Simulation summary

Q: What does r2SCAN give for Li2La2Ge3 (space group Cmcm)?
A: The formation energy is -0.81 eV per atom.

Task: estimate the r²SCAN+rVV10 shifted to the HSE06 gap result for YBi3Se6 (space group P21/m).
Answer: refractive index at long wavelengths 3.48, electronic permittivity 12.1, refractive index at 589 nm 4.43, birefringence at long wavelengths 0.134, birefringence at 589 nm 0.254 and onset of direct absorption at 1 per μm 1.64 eV

Task: estimate the r²SCAN+rVV10 result for GdTeCl (space group P4/nmm).
Answer: Curie Weiss temperature -0.16 K

Q: What does r²SCAN shifted to the HSE06 gap + SOC give for Cs3SrPb2Cl9 (space group P-3m1)?
A: The refractive index at long wavelengths is 1.80, the electronic permittivity is 3.24, the refractive index at 589 nm is 1.86, the birefringence at long wavelengths is 0.002, the birefringence at 589 nm is 0.003 and the Abbe number is 16.

Task: estimate the r2SCAN result for B2NP (space group I-42d) (-1.2% biaxial strain in the (001) plane).
Answer: strain normal to the (001) plane 0.570 %

Task: estimate the r2SCAN result for GdY15O24 (space group C2) (at 600 K).
Answer: lattice thermal conductivity (a) 5.3 W/(m K), lattice thermal conductivity (b) 5.4 W/(m K) and lattice thermal conductivity (c) 5.5 W/(m K)

Q: What does r2SCAN give for ScNi2Zn4 (space group I4/mmm)?
A: The interband ε2 (0.5 eV) is 56, the interband ε2 (0.75 eV) is 45, the interband ε2 (1 eV) is 33, the interband ε2 (1.25 eV) is 26, the interband ε2 (1.5 eV) is 21 and the interband ε2 (2 eV) is 16.

Q: What does HSE06 give for Hf on Si's site next to Si on N's site in β-Si3N4 (space group P63/m) (remark: Hf_Si–Si_N(+3) may not be converged)?
A: The binding energy (positive if they attract) (Hf_Si(0) + Si_N(+2) + h⁺ → Hf_Si–Si_N(+3)) is 2.98 eV.

Task: estimate the r2SCAN result for C_O–Na_i in α-quartz SiO2 (space group P3221) (remark: C_O–Na_i(+2) may not be converged).
Answer: binding energy (positive if they attract) (C_O(+1) + Na_i(+1) → C_O–Na_i(+2)) -0.22 eV

Q: What does r²SCAN+rVV10 give for PbCu(SO4)(OH)2 (space group P21/m)?
A: The vibrational free energy (50 K) is 120 meV/atom, the vibrational free energy (100 K) is 118 meV/atom, the vibrational free energy (200 K) is 108 meV/atom, the vibrational free energy (298 K) is 91 meV/atom, the vibrational free energy (600 K) is 11 meV/atom and the vibrational free energy (1000 K) is -143 meV/atom.

Task: estimate the r²SCAN + SOC result for holes in perovskite ZnGeO3 (space group Pnma).
Answer: highest power factor over relaxation time (300 K) 19 ×10¹⁰ W/(m K² s), highest power factor over relaxation time (600 K) 31 ×10¹⁰ W/(m K² s) and highest power factor over relaxation time (900 K) 33 ×10¹⁰ W/(m K² s)

Task: estimate the r2SCAN result for InAl3N4 (space group Cm).
Answer: elastic constant (C44) 98.4 GPa, elastic constant (C55) 108 GPa, elastic constant (C66) 95.9 GPa, elastic constant (C15) 20.3 GPa, elastic constant (C25) -9.5 GPa and elastic constant (C35) -6.8 GPa

Task: estimate the r²SCAN+U result for MnV(PO4)2F2 (space group P-1).
Answer: elastic constant (C44) 54.8 GPa, elastic constant (C55) 48.6 GPa, elastic constant (C66) 18.8 GPa, elastic constant (C14) -5.2 GPa, elastic constant (C15) -1.1 GPa and elastic constant (C16) -11.8 GPa

Q: What does PET-OMat-S (machine-learned potential) give for CrGe2 (space group P6222) (remark: without LO-TO splitting)?
A: The highest zone-center phonon frequency is 256 cm⁻¹.

Q: What does r2SCAN give for α-LiSiON?
A: The electronic permittivity is 3.18, the ionic permittivity is 3.94, the refractive index is 1.78, the birefringence is 0.117, the reflectance below the gap is 0.079 and the electronic polarisability is 3.93 Å³ per formula unit.

Task: estimate the r²SCAN+rVV10 result for amorphous In53Ga28Sn12Hf7 oxide (remark: a learned potential made the glass; this method failed its lab check; its conductivities tend to be low).
Answer: Allen-Feldman thermal conductivity (600 K) 0.900 W/(m K)

Q: What does r2SCAN give for Ba2SiSb4 (space group Cm)?
A: The density is 5.55 g/cm³, the energy above competing phases is 151 meV/atom, the cohesive energy is 3.32 eV/atom and the states at Fermi level is 0.28 per eV per atom.

Task: estimate the r2SCAN result for Ca2NCl (space group R-3m) (for T = 300 K).
Answer: frequency below which heat is carried in 100 nm grains (50%) 125 cm-1 and frequency below which heat is carried in 100 nm grains (90%) 244 cm-1

Task: estimate the r²SCAN+U result for NiAlAtO6 (space group P42nm).
Answer: electrons per atom (filled shells, Ni 3d) 8.1, band centre from the valence band top (filled shells, Ni 3d) -2.32 eV, electrons per atom (filled shells, Al 3p) 0.6, band centre from the valence band top (filled shells, Al 3p) -4.33 eV, electrons per atom (filled shells, At 6p) 1.6 and band centre from the valence band top (filled shells, At 6p) -6.20 eV

Task: estimate the r2SCAN result for ScPtAlSi (space group Cmc21).
Answer: field gradient Vzz (Sc) -2.75 ×10²¹ V/m², field gradient's asymmetry (Sc) 0.90, quadrupole coupling size (Sc) 14.6 MHz, highest NQR line (Sc) 2.86 MHz, field gradient Vzz (Al) 1.49 ×10²¹ V/m² and field gradient's asymmetry (Al) 0.25

Task: estimate the r2SCAN result for Mg_Ti–Mg_Ti in anatase TiO2 (remark: the host may rearrange around Mg_Ti–Mg_Ti(0)).
Answer: binding energy (positive if they attract) (Mg_Ti(0) + Mg_Ti(0) → Mg_Ti–Mg_Ti(0)) 1.15 eV

Task: estimate the r²SCAN+SOC result for LaCeIr2Ga6 (space group Amm2) (+2% biaxial strain in the (001) plane).
Answer: density of states within about 0.2 eV of the Fermi level 0.977 states/eV per atom, energy relative to the unstrained cell 4.598 meV/atom and mean in-plane stress, positive in tension 1.851 GPa

Q: What does r2SCAN give for LaAg3Al (space group I4mm)?
A: The states at the Fermi level per eV per atom of its element (La 5d) is 1.27, the states at the Fermi level per eV per atom of its element (La 4f) is 0.13, the states at the Fermi level per eV per atom of its element (Ag 4d) is 0.068 and the states at the Fermi level per eV per atom of its element (Al 3p) is 0.90.

Task: estimate the PBEsol result for the (1 1 0) surface plane of ScTiCu4Al2 (space group I41/amd) (film 6.4 angstroms in thickness).
Answer: computed band gap 0.00 eV

Task: estimate the r2SCAN result for Sc6Rh5Sn (space group Immm).
Answer: colour CIELAB (L*) 66, colour CIELAB (a*) 12, colour CIELAB (b*) 5 and colour CIELAB (C*) 13

Task: estimate the LDA result for rock-salt GeS (space group Fm-3m).
Answer: formation energy -0.35 eV per atom
In the lab, GeS (orthorhombic, Pnma) shows a formation enthalpy of -69 kJ/mol, or -0.358 eV/atom.

Task: estimate the r2SCAN result for ThIrAl (space group P-62m).
Answer: states at the Fermi level per eV per atom of its element (Th 6d) 0.57, states at the Fermi level per eV per atom of its element (Th 5f) 0.21, states at the Fermi level per eV per atom of its element (Ir 5d) 0.24 and states at the Fermi level per eV per atom of its element (Al 3p) 0.35

Q: What does HSE03 give for the S_Se defect (site 1 of 3) in a sheet of W2Se3Te (S doping level: 8.33%)?
A: The computed widest gap near the Fermi level is 0.237 eV and the computed gap between filled and empty levels is 0.237 eV.

Q: What does r2SCAN give for AgPdIrO4 (space group Imma)?
A: The states at Fermi level with spin-orbit coupling is 0.33 per eV per atom.

Task: estimate the r2SCAN result for 8H-ZnS (space group P63mc) (-2.4% isotropic strain within the (11-20) plane).
Answer: mean electron effective mass 0.20 electron masses
Experimentally, unstrained ZnS (phase not stated) has an electron mass of 0.28 m_e (at Γ).

Q: What does r2SCAN give for TaNi4P2 (space group P42/mnm)?
A: The formation energy is -0.59 eV per atom.

Q: What does r2SCAN give for Mn2Pd3Ag (space group P4/mmm)?
A: The states at the Fermi level is 0.25 per eV per atom.